DFT results

orthorhombic In2PaTaO8 (space group No. 65)
functional: r²SCAN
energy above hull (E_hull): 30 meV per atom
atomization energy per atom: 6.28 eV/atom
volumetric mass density: 8.05 g/cm^3
formation enthalpy with spin-orbit coupling: -2.801 eV/atom

ZrO2 (space group Pnma)
functional: r²SCAN
energy above hull (E_hull): 21 meV per atom
atomization energy per atom: 7.51 eV/atom
volumetric mass density: 5.77 g/cm^3
experiment: ZrO2 (monoclinic, P21/c): cohesive energy = 7.63 eV per atom (atomization enthalpy at 298 K, thermochemical cycle); ZrO2 (phase not stated): density = 5.75 g/cm³ (293 K)

LiP (space group P21/c)
functional: r²SCAN
energy above hull (E_hull): 0.0 meV per atom
atomization energy per atom: 3.09 eV/atom
volumetric mass density: 2.01 g/cm^3
experiment: density = 2.022 g/cm³ (LiAs type, single crystal, X-ray density, X-ray diffraction)

Cs2K2OCl2 (space group I4/mmm)
functional: r2SCAN+rVV10
energy above hull (E_hull): 8 meV per atom
atomization energy per atom: 3.12 eV/atom
volumetric mass density: 3.19 g/cm^3

hexagonal CsRbGd2O4 (space group No. 187)
functional: r²SCAN
energy above hull (E_hull): 1 meV per atom
atomization energy per atom: 5.44 eV/atom
volumetric mass density: 6.74 g/cm^3

monoclinic MnSc2Se4 (space group No. 12)
functional: r²SCAN
energy above hull (E_hull): 15 meV per atom
atomization energy per atom: 4.72 eV/atom
volumetric mass density: 4.74 g/cm^3

monoclinic PbLu2F8 (space group No. 12)
functional: r²SCAN
energy above hull (E_hull): 12 meV per atom
atomization energy per atom: 5.58 eV/atom
volumetric mass density: 8.27 g/cm^3
formation enthalpy with spin-orbit coupling: -3.855 eV/atom

CdInPuCl6 (space group P-31c)
functional: r2SCAN+U
energy above hull (E_hull): 38 meV per atom
volumetric mass density: 3.92 g/cm^3